Simulation summary

According to PET-OMAD-S (machine-learned potential), L12 titanium trialuminide has a unit cell volume (4 atoms) of 61.58 Å³ and a volume per atom of 15.39 Å³.
At the RPBE level, hexagonal yttrium oxysulphide in P-3m1, trigonal shows a unit cell volume of 84.68 Å³, a number of atoms in the cell of 5 and a volume per atom of 16.94 Å³.